First-principles data

Crystal, Space group, System, Method, Remark, Result
CuGa2O(SeO3)3, Pmna, "(001) surface, ending in O over Se", r2SCAN, -, sphere-integrated magnetic moment of the topmost copper atoms 0.68 μ_B
Ho2(SO4)3, C2, -, r2SCAN+rVV10, 4f moments left out, net spin moment 0.00 μ_B/atom
pucherite (bismuth orthovanadate), -, O self-interstitial, HSE06, -, (2+/+) charge transition level above the VBM 1.20 eV; (2+/+) charge transition level below the CBM 2.53 eV; (+/0) charge transition level above the VBM 1.42 eV; donor ionization energy (+/0) 2.31 eV; (0/2-) charge transition level above the VBM 1.93 eV; (0/2-) charge transition level below the CBM 1.80 eV
CaWO4 (calcium tungsten oxide), "I41/amd, no. 141", (100) slab, r2SCAN, -, surface ionisation energy 7.88 eV
IrPt, I41/amd, -, LAK, -, calculated electronic band gap 0.00 eV
Fe2Pd5Au, Pbam, "neutral Pd vacancy (site 1 of 3), 32-atom cell", r2SCAN, -, density of states within about 0.4 eV of the Fermi energy 0.691 states/eV per atom; spin polarization around the Fermi energy -55.62 %; total spin magnetic moment of the cell 33.84 μ_B; largest atomic spin magnetic moment 3.593 μ_B
Li2MnCl4, "I-42m, no. 121", ε_biax = +0.8% in the (001) plane, PBEsol, -, net spin moment 0.71 μ_B/atom
MgAl2O4 (magnesium aluminum oxide), "Cm, no. 8", -, r2SCAN, -, electron effective mass m* 0.44 m₀
TlHoSe2, "R-3m, no. 166", for T = 600 K, r2SCAN+rVV10, -, a-axis lattice thermal conductivity of a single 100 nm grain 0.72 W/mK; grain-interior phonon thermal conductivity parallel to b at 100 nm grain size 0.72 W/mK; κ_L ∥ c (within one 100 nm grain) 0.48 W/mK
K4Al3Si3O12, P-43n, at 300 K, r2SCAN, -, ω at 50% κ_ph accumulation (100 nm grains) 67 cm⁻¹; ω at 90% κ_ph accumulation (100 nm grains) 446 cm⁻¹
Ca3BN3, "P4/mmm, no. 123", "S substituting for N, 1c site (0.5, 0.5, 0), most favorable growth conditions for this defect", r2SCAN with HSE06 band edges, -, "E_f(q = 0, E_F = E_VBM) 1.31 eV"
HfRuGa5, "P4/mmm, no. 123", -, r2SCAN, -, Ru quadrupolar coupling magnitude 16.2 MHz; highest zero-field quadrupole resonance frequency of the Ru nuclei 4.85 MHz